First-principles data

KCu(CO3)F in Pmc21; r²SCAN; computed electronic band gap E_g in the nonpolar reference state: 1.17 eV